crystal; symmetry; method; result
BaMg2PtAu; Fmm2; MACE-MPA-0 (machine-learned potential); "cell volume V 491.5 Å³; number of atoms in the cell 20; volume per atom 24.58 Å³"
η2-AlCu; C2/m; PET-MAD-S 1.6 (machine-learned potential); "unit cell volume 273.7 Å³; number of atoms in the cell 20"
Nb2TaVGe2; Immm; MACE-MPA-0 (machine-learned potential); unit cell volume (12 atoms) 196.3 Å³
AgLiNb2O6; R3; DFT-LDA; cell volume V (hexagonal axes, Z = 3) 338.6 Å³
CsRbCa2Bi2; P4mm; r2SCAN+rVV10; "unit cell volume 260.0 Å³; number of formula units Z 1; volume per atom 43.33 Å³"
AuAg4; I4/m; EAM (force field); "cell volume V 168.9 Å³; number of formula units Z 2; volume per atom 16.89 Å³"
Sn2GeZnSe4; Pm; r2SCAN+rVV10; unit cell volume (Z = 1) 210.2 Å³
Cu4Hg2SiGeS4Se4; P1; r²SCAN; "unit cell volume 338.6 Å³; number of atoms in the cell 16; volume per atom 21.16 Å³"